Simulation summary

## Sn6Mg5La4 in Cmc2_1
DFT-r2SCAN results
N(E_F) with SOC: 0.09 per eV per atom

## AgSbF6 (silver hexafluoroantimonate(V)) in Ia-3, Ag_i center
r²SCAN with HSE06 band edges results
no. of unpaired electrons for defect charge +1: 0.00
no. of unpaired electrons for defect charge 0: 1
no. of unpaired electrons for defect charge -1: 0.00

## Sc2Te2Se in P3_112
r²SCAN+rVV10 results
magnetic moment: 0.00 μ_B/atom

## CrSnS2O8 in C2/m
r²SCAN+U shifted to the HSE06 gap results
E_onset (direct absorption, α = 1/μm): 3.65 eV
computed offset of the absorption onset above the band gap: 0.48 eV
E_onset (direct absorption, α = 10/μm): 6.42 eV
absorption coefficient at 589 nm from direct transitions: 0.00 per μm
maximum theoretical PV efficiency for a 0.5-micrometer-thick absorber (direct absorption only): 1.2 %

## SrLaGaO4 (strontium lanthanum gallate) in I4mm, H_i center, growth conditions most conducive to defect formation
r²SCAN with HSE06 band edges results
defect formation energy ΔH_D,q (q = +1, E_F = E_V): -1.63 eV
defect formation energy ΔH_D,q (q = -1, E_F = E_V): 5.09 eV

## Hg4SSe2Te in I-42m
DFT-PBEsol results
lowest zone-centre optic mode frequency (negative when imaginary): 19.47 1/cm

## W2Si3C5 in Imm2, uniaxially strained by +3% along [010]
DFT-r2SCAN results
remark: doubtful: the cells may differ in a second way, such as a distortion that only some of them made, so their differences needn't come from the stated change
electronic density of states near the Fermi level (within about 0.2 eV): 0.417 states/eV per atom
elastic strain energy: 11.20 meV atom⁻¹
stress along the uniaxial loading direction (positive for tension): -1.068 GPa

## TaZrAlO6(100) slab in P4_2nm, thickness t = 7.0 Å
MS0 results
remark: doubtful: it includes the strain energy of another functional's geometry
surface formation energy: 1.24 J m-2